Ag4BaLa (space group Pmmm)
functional: DFT-r2SCAN
interband ε2 (0.5 eV): 48
interband ε2 (0.75 eV): 38
interband ε2 (1 eV): 30
interband ε2 (1.25 eV): 22
interband ε2 (1.5 eV): 17
interband ε2 (2 eV): 11

Mg2NiSn2 (space group I4_1/amd)
functional: DFT-r2SCAN
interband ε2 (3 eV): 12
interband ε2 (5 eV): 4.5